Calculated properties

With r²SCAN+rVV10, we obtain for tetragonal Rb2BrF (P4/nmm, no. 129) an electron effective mass of 0.46 m0.